Simulation summary

We ran PBEsol on L21 NbRu₂Al (pressure: 9 GPa) and found that its compression modulus is 289 GPa.
We ran PBEsol+D3(BJ) on AuAg₂Sn (space group P3̄m1) and found that its E_f is 0.02 eV/atom.